DFT results

cubic CsO₄Cl was studied in PBE+D3(BJ), where its volume of the unit cell (24 atoms) equals 504.4 Å³.

KRbBr2F2 (I4mm) was studied in LDA, where its unit cell volume (12 atoms) equals 279.4 Å³.

LiHg₂ (P6/mmm, hexagonal) was studied in r2SCAN, where its volume of the unit cell equals 64.17 Å³, its number of formula units Z equals 1 and its volume per atom equals 21.39 Å³.

ordered W₀.₇₅Mo₀.₂₅O₃ (P4mm, tetragonal) was studied in vdW-DF-C09, where its cell volume (16 atoms) equals 222.7 Å³.

SrCl₂ (P4₂/mnm, tetragonal) was studied in r2SCAN, where its volume of the unit cell equals 201.5 Å³ and its number of formula units Z equals 2.

HgZnSe2 (P3m1) was studied in HSE06, where its unit cell volume equals 210.1 Å³, its number of formula units Z equals 2 and its volume per atom equals 26.26 Å³.

LaRhSi₃ (I4mm, tetragonal) was studied in SevenNet-0 (machine-learned potential), where its unit cell volume equals 182.2 Å³ and its number of formula units Z equals 2.

Li₆Mn₅O₁₂ (P3̄1m, trigonal) was studied in r²SCAN+U, where its cell volume (Z = 1) equals 218.7 Å³.

Within LDA, Pd₂InAs (Pmn2₁, orthorhombic) is found to have a unit-cell volume of 136.2 Å³, a number of formula units Z of 2 and a volume per atom of 17.02 Å³.

Within PBEsol, ordered Al₀.₇₅Ga₀.₂₅Te (I422, tetragonal) is found to have a unit cell volume of 419.4 Å³ and a number of atoms in the cell of 16.

Within LDA, Ta2O5 (Cmmm) is found to have a volume of the conventional unit cell (Z = 2) of 189.5 Å³.

NaLiZnCl4 (Pna21) was studied in r²SCAN+rVV10, where its conventional cell volume (Z = 4) equals 684.9 Å³.